Calculated properties

Antimony incorporated on the tellurium sublattice in Al2Te5 [C2/m, No. 12] (Wyckoff position 2a (0, 0, 0)) was studied in r2SCAN+rVV10 with HSE06 band edges, where its emission linewidth at room temperature for hole capture by the -1 charge state equals 0.26 eV.
Within r2SCAN+rVV10 with HSE06 band edges, phosphorus incorporated on the sulfur sublattice in Rb2GeS3 [C2/m, No. 12] (Wyckoff position 4g (0, 0.26, 0)) is found to have an emission linewidth at room temperature for hole capture by the -1 charge state of 0.44 eV.
Fluorine incorporated on the oxygen sublattice in Y2Mo4O15 [P21/c, No. 14] (site multiplicity 4, Wyckoff letter e, coordinates 0.28 0.65 0.08) was studied in r2SCAN with HSE06 band edges, where its emission linewidth at room temperature for hole capture by the 0 charge state equals 0.75 eV.
Within r2SCAN with HSE06 band edges, a vacant lanthanum site in H-type La2Si2O7 (crystallographic site 2i, (x, y, z) = (0.24, 0.72, 0.35)) (remark: further charges may be stable) is found to have a full width at half maximum of the emission band at room temperature for electron capture at charge -2 of 0.77 eV.
Tungsten incorporated on the niobium sublattice in ordered LiTa0.25Nb0.75O3 [R3, No. 146] (Wyckoff position 3a (0, 0, 0.11)) was studied in r2SCAN with HSE06 band edges (remark: further charges may be stable), where its emission linewidth at room temperature for hole capture by the 0 charge state equals 0.53 eV.
Within r2SCAN with HSE06 band edges, chlorine incorporated on the oxygen sublattice in tetragonal ErPO4 is found to have an emission linewidth at room temperature for hole capture by the -1 charge state of 0.91 eV.
Germanium incorporated on the arsenic sublattice in Ba3Si2As4 [C2/c, No. 15] (Wyckoff site 8f, x = 0.25, y = 0.2, z = 0.29) was studied in r2SCAN+rVV10 with HSE06 band edges, where its emission linewidth at room temperature for hole capture by the -1 charge state equals 0.27 eV.
Cl on O's site in HfZr3O8 [I-42m] (site 8i at 0.25 0.25 0.85) was studied in r2SCAN with HSE06 band edges, where its emission linewidth at room temperature for hole capture by the -1 charge state equals 0.55 eV.
Within r2SCAN with HSE06 band edges, phosphorus incorporated on the nitrogen sublattice in w-BN is found to have a full width at half maximum of the emission band at room temperature for electron capture at charge +1 of 0.52 eV.
Al on Mg's site in Mg3Nb2O8 [Cmce] (site 8e at 0.25 0.13 0.25) was studied in r2SCAN with HSE06 band edges (remark: further charges may be stable), where its emission linewidth at room temperature for hole capture by the 0 charge state equals 0.73 eV.
Fluorine incorporated on the selenium sublattice in HgGa4As4Se [R3m, No. 160] was studied in r2SCAN+rVV10 with HSE06 band edges, where its full width at half maximum of the emission band at room temperature for electron capture at charge 0 equals 0.26 eV.
Within r2SCAN with HSE06 band edges, a vacant tin site in SrSnO3 [Cmcm, No. 63] is found to have a full width at half maximum of the emission band at room temperature for electron capture at charge 0 of 0.70 eV.